triclinic Li₃SrAlO₄ [P1̄]
functional: r2SCAN+U, at the ground state's structure
estimated depth of the Ce³⁺ 5d level below the conduction band edge: 1.94 eV

trigonal La₂H₂ClI₃ [P3m1]
functional: PET-OMat-S+D3(BJ) (machine-learned potential)
cell volume per atom: 27.2 Å³ per atom

monoclinic PtSbSe₄ [C2/m]
functional: r2SCAN+rVV10
electronic DOS at the Fermi energy: 0.58 per eV per atom

orthorhombic W₂BeB [Amm2]
functional: the Boltzmann equation for a metal (on r2SCAN's electron-phonon coupling, with PBEsol's spin-orbit correction)
r2SCAN electron mean free path at 300 K, including any spin-orbit correction: 6.8 nm
intrinsic (phonon-limited) resistivity ρe-ph at T = 300 K (r²SCAN plus SOC correction, if any): 16.20 uOhm cm
ρ(300 K) for 8 nm × 8 nm wire (r2SCAN, SOC-corrected where applicable): 21.0 uOhm cm
Drude momentum relaxation time of electrons at 300 K in r2SCAN, with any spin-orbit coupling correction included: 9.1 fs
resistivity along the most resistive direction divided by that along the least resistive (r²SCAN, any spin-orbit correction included): 1.75
electrical resistivity due to phonon scattering at 300 K in the direction of highest conductivity (r²SCAN plus any spin-orbit coupling correction): 12.51 uOhm cm

monoclinic Zr₄C₂O [C2/m]
functional: r2SCAN
perceptual lightness L*: 72
a*: 4
yellowness (b*): 6
chroma C*: 7

monoclinic KAuCl₄ (potassium chloroaurate) [P2₁/c], CB electrons
functional: HSE06 with spin–orbit coupling
absolute Seebeck coefficient S(T = 300 K) at doping level N = 1e+18 cm⁻³: -525 μV/K
absolute Seebeck coefficient S(T = 300 K) at doping level N = 1e+19 cm⁻³: -333 μV/K
absolute Seebeck coefficient S(T = 300 K) at doping level N = 1e+20 cm⁻³: -176 μV/K

scheelite-type zirconium orthogermanate, Ge_Zr defect
functional: r2SCAN with HSE06 band edges
remark: further charges may be stable
full width at half maximum of the emission band at 300 K for hole capture at charge -2: 0.66 eV

cubic Cs₂BiPaO₆ [Fm3̄m]
functional: r2SCAN with spin–orbit coupling
valence-band spin splitting: 0.00 meV
spin-splitting parameter α of the valence band: 0.00 eV Å
conduction band spin-splitting energy: 0.00 meV
spin-splitting parameter α of the conduction band: 0.00 eV Å

tetragonal Ni₂PtIn [I4/mmm]
functional: r2SCAN
Im ε_inter at ħω = 3 eV: 11
Im ε_inter at ħω = 5 eV: 6.6

MgHg2CdTe4 [I-42m], In on Cd's site, in the growth that favours it most
functional: r2SCAN+rVV10 with HSE06 band edges
E_form at the VBM (q = +1): -0.64 eV
E_form at the VBM (q = 0): 0.47 eV

hexagonal Co₃Ge [P6₃/mmc]
functional: r2SCAN
theoretical density: 9.18 g cm⁻³
decomposition energy ΔEd (compound minus competing phases): 117 meV atom⁻¹
cohesive energy per atom: 4.45 eV atom⁻¹
N(EF): 0.86 per eV per atom

rhombohedral ordered Zr₀.₅Ti₀.₅Ni [R3̄m]
functional: r2SCAN
perceptual lightness L*: 78
a*: -1
yellowness (b*): 6
chroma C*: 6

monoclinic Ge₃SeS₂ [P2₁/m], V_S defect, Wyckoff site 2e at 0.73, 0.25, 0.95, growth conditions giving the lowest defect formation energy
functional: r2SCAN+rVV10 with HSE06 band edges
remark: further charges may be stable
E_form at the VBM (q = +2): 0.96 eV
E_form at the VBM (q = +1): 1.47 eV
E_form at the VBM (q = 0): 1.56 eV
E_form at the VBM (q = -1): 2.05 eV
E_form at the VBM (q = -2): 2.62 eV

AcNbVO6 [C2]
functional: r2SCAN+U
magnetic moment at the V site: 0.79 μB

monoclinic NaGeNbO₅ [P2₁/c], at 600 kelvin
functional: r2SCAN
κL along a in a single 100 nm grain: 1.4 W m-1 K-1
κL along b in a single 100 nm grain: 1.4 W m-1 K-1
c-axis κph within one 100 nm crystallite: 1.4 W m-1 K-1

tetragonal Zr₅Ni₂Al [I4/mmm]
functional: r2SCAN
C11: 160 GPa
C12: 81.1 GPa
C13: 91.5 GPa
C33: 166 GPa
C44: 47.7 GPa
C66: 54.8 GPa

CuAu-ordered Ga₀.₅Al₀.₅N [P4̄m2], CB electrons
functional: r2SCAN with spin–orbit coupling
maximum PF/τ at 300 K with a Seebeck coefficient of at least 100 μV/K in magnitude: 2.1 ×10¹⁰ W/(m K² s)
maximum PF/τ at 600 K with a Seebeck coefficient of at least 100 μV/K in magnitude: 5.9 ×10¹⁰ W/(m K² s)
maximum PF/τ at 900 K with a Seebeck coefficient of at least 100 μV/K in magnitude: 15 ×10¹⁰ W/(m K² s)

rock-salt MgSe [Fm-3m], -1.5% uniaxial strain along [111]
functional: OFR2
cell volume per atom: 19.8 Å³ per atom

orthorhombic Zr₆VIr₅ [Cmmm]
functional: r2SCAN
ΔHf: -0.76 eV atom⁻¹

orthorhombic Ru₂GaB [Cmcm]
functional: r2SCAN
C44: 126 GPa
C55: 123 GPa
C66: 134 GPa

tetragonal ordered ZnSn₀.₅Ge₀.₅As₂ [I4̄]
functional: r2SCAN
C11: 101 GPa
C12: 47.7 GPa
C13: 48.5 GPa
C33: 102 GPa
C44: 51.0 GPa
C66: 50.3 GPa

cubic Ra₂CrNpO₆ [Fm3̄m]
functional: HSE06
calculated bandgap energy: 3.03 eV

rhombohedral Ca₃Pt₈In [R3m]
functional: r2SCAN
N_3d(EF) of Ca in states/(eV·Ca atom): 0.15
N_5d(EF) of Pt in states/(eV·Pt atom): 0.42
N_5s(EF) of In in states/(eV·In atom): 0.041
N_5p(EF) of In in states/(eV·In atom): 0.31

hexagonal Ca₆GaN₅ [P6₃/mcm]
functional: r2SCAN with spin–orbit coupling
remark: The undoped crystal's own electrons and holes change the coefficient by 10 μV/K or more up to 10¹⁹ per cm³ at 900 K, and the second set's often at heavier doping and lower temperature too. Those values, of which some even have their sign reversed, hang on the gap, and on giving electrons and holes the same relaxation time. r2SCAN usually makes a gap too narrow
relaxation-time-normalized electrical conductivity of the undoped crystal parallel to the a axis at 600 K: 0.00032 ×10¹⁸ per Ω m s
relaxation-time-normalized electrical conductivity of the undoped crystal parallel to the a axis at 900 K: 0.019 ×10¹⁸ per Ω m s
ratio of c-axis electrical conductivity to relaxation time at 600 K without doping: 0.00040 ×10¹⁸ per Ω m s
ratio of c-axis electrical conductivity to relaxation time at 900 K without doping: 0.025 ×10¹⁸ per Ω m s